Computed values

C15 HfZn2 (Fd-3m)
functional: HSEsol
spin magnetic moment of Hf: 0.59 μ_B